{"compound": "ordered Hf1.5Zr1.5Co2", "space_group": "Amm2, orthorhombic", "method": "r2SCAN", "E above hull [meV per atom]": 168, "cohesive energy E_c [eV/atom]": 5.65, "density of states at the Fermi level [per eV per atom]": 0.90, "band-structure Sommerfeld coefficient γ_band [mJ/(mol K²)]": 10.65, "ρ [g cm⁻³]": 9.97, "SOC-corrected formation energy [eV/atom]": -0.149}
{"compound": "Ba2NbO4", "space_group": "P4/mmm, tetragonal", "method": "r²SCAN, harmonic", "r2SCAN ratio of the top to the bottom of the first phonon gap (1 if gapless)": 1.02, "zero-point energy (r2SCAN) [meV per atom]": 49.7, "S_vib(298 K, r2SCAN) [J/(mol K)]": 182.0}
{"compound": "Ru2B3", "space_group": "P63/mmc", "method": "r2SCAN", "C_V at 50 K [J/(mol K)]": 5.0, "C_V at 100 K [J/(mol K)]": 23.5, "C_V at 200 K [J/(mol K)]": 59.5, "C_V at 298 K [J/(mol K)]": 83.5, "C_V at 600 K [J/(mol K)]": 111.5, "C_V at 1000 K [J/(mol K)]": 119.5}
{"compound": "Mg5Ag5Zn2", "space_group": "R-3m, rhombohedral", "method": "r2SCAN", "E above hull [meV per atom]": 59, "cohesive energy E_c [eV/atom]": 2.29, "density of states at the Fermi level [per eV per atom]": 0.29, "band-structure Sommerfeld coefficient γ_band [mJ/(mol K²)]": 8.0, "ρ [g cm⁻³]": 6.05}
{"compound": "Ni5SbTe2", "space_group": "I4/mmm, tetragonal", "system": "at a pressure of 2 GPa", "method": "PBEsol+DMFT", "electronic specific heat coefficient [mJ/(mol K²)]": 16.056}
{"compound": "CuNb2Sb3", "space_group": "P-4m2, tetragonal", "system": "under uniaxial strain of +1.5% in the [001] direction, other dimensions fixed", "method": "PBEsol+DMFT", "electronic specific heat coefficient [mJ/(mol K²)]": 10.950}
{"compound": "SrCuScTe2Se", "space_group": "Cmcm, orthorhombic", "method": "r²SCAN+rVV10", "entropy of lattice vibrations at 50 K [J/(mol K)]": 34.2, "entropy of lattice vibrations at 100 K [J/(mol K)]": 97.2, "entropy of lattice vibrations at 200 K [J/(mol K)]": 186.6, "entropy of lattice vibrations at 298 K [J/(mol K)]": 243.6, "entropy of lattice vibrations at 600 K [J/(mol K)]": 346.2, "entropy of lattice vibrations at 1000 K [J/(mol K)]": 422.4}
{"compound": "cubic TiAl3", "method": "PBEsol+DMFT", "electronic specific heat coefficient [mJ/(mol K²)]": 6.064}